Computed values

ThV₂O₆(SeO₃) (space group Pbcm) by r2SCAN → B_0 108 GPa
GdScGe (space group I4/mmm) by r2SCAN → B_0 75 GPa
TmFeO3 (space group Pnma) by r²SCAN+U → B_0 200 GPa
Li2SiO3 (space group Cmc21) by r2SCAN → B_0 82 GPa
PbBrF (space group P4/nmm) by r²SCAN+rVV10 → B_0 49 GPa
Rb₃AuI₂ (space group Immm) by HSE03 → B_0 10 GPa
Rb₂Zn₃S₄ (space group Ibam) by r²SCAN+rVV10 → B_0 36 GPa
YAlTeO₆ (space group P3̄1c) by r2SCAN → B_0 166 GPa
Ta2O3 (space group C2/c) by PBEsol → B_0 247 GPa
Ag₉Si₂O₈(NO₃) (space group P1) by r2SCAN → B_0 78 GPa
Mg₂AsN₃ (space group Cmc2₁) by PBEsol → B_0 137 GPa
Ni₃FeSe₄ (space group P4̄3m) by r2SCAN → B_0 44 GPa
Cd₄ZnTe₅ (space group R3m) by r²SCAN+rVV10 → B_0 44 GPa
monazite-type CaSeO₄ (space group P2₁/c) by r2SCAN → B_0 70 GPa
C20H24N2O10 (space group P-1) by r²SCAN+rVV10 → B_0 25 GPa
Na₄NpSe₅ (space group I4/m) by r2SCAN → B_0 27 GPa
Sr2Ru3O10 (space group P-1) by r2SCAN → B_0 76 GPa
TlSc₄Se₃ (space group P6₃/mmc) by r2SCAN → B_0 81 GPa
AlPO₄ (space group P2₁) by r2SCAN → B_0 17 GPa; vs expt.: AlPO4 (berlinite, P3121): bulk modulus = 29.3 GPa (single crystal, 298 K, adiabatic)
TiNbCr4 (space group F-43m) by r2SCAN → B_0 228 GPa
CaCo₄O₈ (space group C2/m) by r²SCAN+U → B_0 200 GPa
CaWSbO₆ (space group C2/c) by r²SCAN+U → B_0 106 GPa
Ti2PtN (space group Cmcm) by r2SCAN → B_0 230 GPa
2H-WSe₂ by r²SCAN+rVV10 → B_0 52 GPa; vs expt.: bulk modulus = 72 GPa